{"compound": "rock-salt ScN", "space_group": "Fm-3m", "method": "r²SCAN", "energy above hull (E_hull) [meV/atom]": 0.0, "cohesion energy [eV per atom]": 6.59, "density [g/cc]": 4.30, "measured": "cohesive energy = 6.7 eV per atom (rock-salt), density = 4.2 g/cm³"}
{"compound": "Cs4NdAc3S8", "space_group": "R-3m", "method": "r2SCAN+rVV10", "remark": "4f levels left out", "energy above hull (E_hull) [meV/atom]": 8, "density [g/cc]": 4.97, "formation energy per atom including spin-orbit coupling [eV per atom]": -2.157}
{"compound": "monoclinic LiAcPuTe3", "space_group": "P21/m", "method": "r2SCAN+rVV10", "energy above hull (E_hull) [meV/atom]": 43, "cohesion energy [eV per atom]": 4.31, "density [g/cc]": 7.25, "formation energy per atom including spin-orbit coupling [eV per atom]": -1.486}
{"compound": "orthorhombic BiCuPdTe3", "space_group": "P212121", "method": "r2SCAN+rVV10", "energy above hull (E_hull) [meV/atom]": 41, "cohesion energy [eV per atom]": 3.33, "density [g/cc]": 7.85, "formation energy per atom including spin-orbit coupling [eV per atom]": -0.194}
{"compound": "tetragonal Ba2CdZnSb2F2", "space_group": "P-4m2", "method": "r2SCAN+rVV10", "energy above hull (E_hull) [meV/atom]": 15, "cohesion energy [eV per atom]": 3.88, "density [g/cc]": 6.18, "formation energy per atom including spin-orbit coupling [eV per atom]": -2.023}
{"compound": "orthorhombic ZnAlON", "space_group": "Pca21", "method": "r²SCAN", "energy above hull (E_hull) [meV/atom]": 9, "cohesion energy [eV per atom]": 4.86, "density [g/cc]": 4.61}
{"compound": "orthorhombic plutonium diantimonide (PuSb2)", "space_group": "Cmce", "method": "r2SCAN+rVV10", "remark": "One compound that might be among its lowest competing phases, Pu2Sb5 (structure by analogy, space group P2_1/m, with 28 atoms in its primitive cell), went uncalculated, so the energy above the hull may be too low", "energy above hull (E_hull) [meV/atom]": 0.0}
{"compound": "Bi3Te2Cl10", "space_group": "P-1", "method": "r2SCAN+rVV10", "energy above hull (E_hull) [meV/atom]": 13, "cohesion energy [eV per atom]": 2.76, "density [g/cc]": 4.74, "formation energy per atom including spin-orbit coupling [eV per atom]": -0.960}
{"compound": "triclinic Li2PbTiCl8", "space_group": "P-1", "method": "r2SCAN+rVV10", "energy above hull (E_hull) [meV/atom]": 56, "cohesion energy [eV per atom]": 3.62, "density [g/cc]": 3.16, "formation energy per atom including spin-orbit coupling [eV per atom]": -1.783}
{"compound": "TaMoO5", "space_group": "C2/c", "method": "r2SCAN+U", "energy above hull (E_hull) [meV/atom]": 58, "density [g/cc]": 6.98, "formation energy per atom including spin-orbit coupling [eV per atom]": -2.530}
{"compound": "monoclinic Li3Ra2TaN4", "space_group": "C2/c", "method": "r²SCAN", "energy above hull (E_hull) [meV/atom]": 11, "cohesion energy [eV per atom]": 4.41, "density [g/cc]": 7.26, "formation energy per atom including spin-orbit coupling [eV per atom]": -0.937}
{"compound": "monoclinic Cr4O(PO4)2", "space_group": "P21/c", "method": "r2SCAN+U", "energy above hull (E_hull) [meV/atom]": 138, "density [g/cc]": 3.96}
{"compound": "orthorhombic Ca2CuF6", "space_group": "Cmce", "method": "r²SCAN", "energy above hull (E_hull) [meV/atom]": 4, "cohesion energy [eV per atom]": 4.93, "density [g/cc]": 3.71}
{"compound": "trigonal KTlCdCl6", "space_group": "P312", "method": "r2SCAN+rVV10", "energy above hull (E_hull) [meV/atom]": 5, "cohesion energy [eV per atom]": 2.81, "density [g/cc]": 3.60, "formation energy per atom including spin-orbit coupling [eV per atom]": -1.411}
{"compound": "Cs2SnICl3", "space_group": "I4mm", "method": "r2SCAN+rVV10", "energy above hull (E_hull) [meV/atom]": 22, "cohesion energy [eV per atom]": 3.21, "density [g/cc]": 3.69, "formation energy per atom including spin-orbit coupling [eV per atom]": -1.719}
{"compound": "monoclinic KSrSbS4", "space_group": "P21/m", "method": "r2SCAN+rVV10", "energy above hull (E_hull) [meV/atom]": 25, "cohesion energy [eV per atom]": 3.77, "density [g/cc]": 3.14, "formation energy per atom including spin-orbit coupling [eV per atom]": -1.195}